{"formula": "Ba2PrNbO6", "sg": "P2_1/c, #14", "xc": "r²SCANh", "energy of formation [eV/atom]": -3.3}
{"formula": "potassium manganese trichloride", "sg": "Imma, #74", "xc": "r²SCAN+U+rVV10", "energy of formation [eV/atom]": -1.9, "lab value": "KMnCl3 (phase not stated): formation enthalpy = -1.938 eV/atom (298 K, solution calorimetry)"}
{"formula": "Tl2SnBr6", "sg": "Fm-3m, #225", "xc": "HSEsol", "energy of formation [eV/atom]": -0.8}
{"formula": "NaFe2F6", "sg": "C2", "xc": "r²SCAN+U", "energy of formation [eV/atom]": -2.7}
{"formula": "YBiSe", "sg": "P4/nmm", "xc": "GGA-PBE", "energy of formation [eV/atom]": -1.2}
{"formula": "CdClF", "sg": "P4/nmm, #129", "xc": "PBE0", "energy of formation [eV/atom]": -1.7}
{"formula": "Ni3In2Se2", "sg": "R-3m, #166", "xc": "GGA-PBE", "energy of formation [eV/atom]": -0.3}
{"formula": "Li2BeO2", "sg": "P-3m1, #164", "xc": "r²SCAN", "energy of formation [eV/atom]": -2.0}
{"formula": "La(SeO4)Br", "sg": "C2/m, #12", "xc": "r²SCAN", "energy of formation [eV/atom]": -1.9}
{"formula": "TlCrO3", "sg": "R3c, #161", "xc": "r²SCAN", "energy of formation [eV/atom]": -1.6}
{"formula": "GaICl4", "sg": "C2/c, #15", "xc": "r²SCAN+D4", "energy of formation [eV/atom]": -1.0}
{"formula": "CaCd2Ge2", "sg": "I4/mmm, #139", "xc": "r²SCAN", "energy of formation [eV/atom]": -0.3}